Zn15InGe15BiSb32 (space group P1) by HSEsol => atomic volume 28.6 Å³/atom
Lu3Si5/F-terminated diamond (111) interface by r²SCAN with HSE06 band edges (remark: this method failed its lab check) => φ_Bn 1.19 eV, φ_Bp 4.11 eV
ScCuAs2 (space group No. 129) by r2SCAN => EFG tensor eigenvalue V_zz for Sc 0.88 ×10²¹ V/m², quadrupole asymmetry parameter for scandium 0.00, Sc quadrupolar coupling magnitude 4.67 MHz, highest ν_NQR(Sc) 1.00 MHz, EFG tensor eigenvalue V_zz for Cu 1.19 ×10²¹ V/m², quadrupole asymmetry parameter for copper 0.00
cubic NaF (100)/tetragonal KrF2 (112) by r²SCAN+rVV10 with HSE06 band edges => valence band discontinuity ΔE_v (positive if higher in NaF) 1.77 eV, conduction band discontinuity ΔE_c (positive if higher in NaF) 5.96 eV
Y3Cu2Ag (space group No. 123), in the unit cell of Y3Au2Ag by PBEsol => ρλ figure of merit for c-axis transport 16.26 10⁻¹⁶ Ω m²
CaBi2Se4 (space group No. 166) by r²SCAN+rVV10 => conduction-band effective mass 0.24 m_e
Sc2Se (space group No. 194) by r2SCAN => Sc 3d orbital occupancy per atom 1.8, DOS-weighted average of E − E_F over occupied Sc 3d states -1.79 eV, Se 4p orbital occupancy per atom 4.8, DOS-weighted average of E − E_F over occupied Se 4p states -4.55 eV
RbNaMnCl6 (space group No. 149) by r²SCAN+U+rVV10 => saturation magnetic polarisation J_s 0.13 T